{"compound": "monoclinic CaGa2O4 (monocalcium gallate)", "space_group": "P21/c", "method": "r²SCAN", "magnetic moment [μB per formula unit]": 0.00}
{"compound": "zinc metagermanate ilmenite", "method": "r²SCAN", "magnetic moment [μB per formula unit]": 0.00}